First-principles data

orthorhombic intermetallic Ta2Ti2Ir3Rh (space group Fmmm, no. 69), on the lattice of Ta2Mn2Ir3Rh | MACE-MPA-0 (machine-learned potential) | lowest zone-centre optic mode frequency (negative when imaginary) 47.59 cm⁻¹
orthorhombic Cd5S2Te3 (space group Imm2, no. 44) | PBEsol | lowest zone-centre optic mode frequency (negative when imaginary) 29.54 cm⁻¹ | κ_l,avg (300 K) 3.355 W/m-K | average lattice thermal conductivity of the isotopically pure crystal at room temperature 3.391 W/m-K
Be3SnS2Te2 (space group P3m1), at 6 GPa | r²SCAN | lowest zone-centre optic mode frequency (negative when imaginary) 27.15 cm⁻¹
rhombohedral Al7As2Sb5 (space group R3m, no. 160), -1% uniaxial strain along [11-20] | PET-OMAD-S (machine-learned potential) | lowest zone-centre optic mode frequency (negative when imaginary) 30.47 cm⁻¹